cotunnite-type BaBrCl | a model fitted to full electron-phonon transport (PBEsol, on bands fitted to HSE06's) | optimal orientation-averaged n-type S²σ from a model fitted to full e-ph matrix elements 1.4 μW/(cm K²)